{"compound": "Sn in Si(001) at +3.5% strain under Cl at Δμ = −0.45 eV", "method": "DFT (r2SCAN)", "surface energy per unit area [J/m²]": 0.832, "distance in Δμ to the closest phase boundary [eV]": 0.55, "segregation energy E_seg [eV]": -0.0874}